We ran DFT-r2SCAN on NbW2Al (space group Immm) and found that its cell volume V is 128.2 Å³ and its number of atoms in the cell is 8. When SrMgO2 (space group P3121) is calculated with DFT (LDA), the volume of the conventional unit cell is 175.7 Å³ and the number of atoms in the cell is 12. We ran DFT-PBEsol on ThPt3 (space group P63/mmc) and found that its unit cell volume (Z = 2) is 146.6 Å³ and its volume per atom is 18.33 Å³. When LiNbO3-type TiFeO₃ is calculated with DFT-PBE (remark: not the ground state), the volume of the unit cell (hexagonal axes) is 315.1 Å³ and the number of formula units Z is 6. When ordered Mg₃Sb₁.₅As₀.₅ (space group P3m1) is calculated with HSE06+D3, the unit cell volume is 233.3 Å³, the number of atoms in the cell is 10 and the volume per atom is 23.33 Å³. We ran rMS-RPBEl on SrCu₂Al₉ (space group P6/mmm) and found that its cell volume V is 222.6 Å³, its number of formula units Z is 1 and its volume per atom is 18.55 Å³. We ran EAM (force field) on Ti₂Ag (space group Cmmm) and found that its cell volume (12 atoms) is 214.9 Å³ and its volume per atom is 17.91 Å³. We ran DFT (LDA) on Cs₂U₂O₇ (space group C2/m) and found that its unit-cell volume is 409.6 Å³ and its number of atoms in the cell is 22. When Ag₃Bi₂SbSe₆ (space group P3̄m1) is calculated with DFT-PBE, the unit cell volume (12 atoms) is 298.9 Å³ and the volume per atom is 24.91 Å³. When IrTeSe (space group P3m1) is calculated with r2SCAN+rVV10, the unit cell volume (3 atoms) is 65.94 Å³ and the volume per atom is 21.98 Å³. We ran DFT-r2SCAN on Be₅Pd (space group F4̄3m) and found that its volume of the unit cell is 213.4 Å³ and its number of atoms in the cell is 24. We ran DFT-r2SCAN on K₂LiVO₄ (space group P2₁/c) and found that its unit cell volume (Z = 4) is 510.7 Å³ and its volume per atom is 15.96 Å³. When full-Heusler Co₂FeSi is calculated with optB88-vdW, the conventional cell volume is 177.8 Å³ and the number of atoms in the cell is 16. We ran r2SCAN+rVV10 on Nb₃WSe₈ (space group Cm) and found that its volume of the conventional unit cell (24 atoms) is 524.4 Å³ and its volume per atom is 21.85 Å³. When Al₅InAs₆ (space group P3̄1m) is calculated with BEEF-vdW, the volume of the conventional unit cell (12 atoms) is 236.4 Å³. We ran HISS on Ru₂RhAl₃ (space group Cmmm) and found that its conventional cell volume (Z = 2) is 155.5 Å³ and its volume per atom is 12.96 Å³.